Simulation summary

Within HSE06, tetragonal FrK₂NbO₄ (space group #121) is found to have an E_f of -2.22 eV/atom.